compound  space group  system  functional  result
AsAl3N3Sb  Cm  on the lattice of InAl3N3Sb  HSE06 hybrid DFT  density of states within about 0.2 eV of the Fermi level 0.056 states/eV per atom
LiHgSI  Pmma, #51  -  r²SCAN+rVV10  energy of formation -0.81 eV per atom